Pt₆Si₅ in No. 11
functional: r2SCAN
shear modulus: 77.9 GPa
Young's modulus: 207 GPa

ordered Ta₀.₂Nb₀.₈C in No. 87
functional: r2SCAN
shear modulus: 216 GPa
Young's modulus: 529 GPa

YWN₃ in No. 15
functional: r2SCAN
shear modulus: 48 GPa
Young's modulus: 117 GPa

LaHfTaO6 in P-31c
functional: r2SCAN
shear modulus: 58.3 GPa
Young's modulus: 154 GPa
Poisson ratio: 0.32
density: 7.65 g/cm³
hydrostatic bulk modulus: 134 GPa
universal anisotropy index: 0.87